| crystal | space group | functional | Debye characteristic temperature from elastic data [K] |
|---|---|---|---|
| cesium sodium cadmium sulfide (CsNaCdS2) | #119 | GGA-PBEsol | 196.5 |
| Na2BaSrAs2 | P-4m2 | N12 | 195.1 |
| PtPd2Cd intermetallic | #123 | rev-vdW-DF2 | 239.2 |
| potassium thallium sulfide (KTlS2) | #187 | GGA-PBEsol | 152.4 |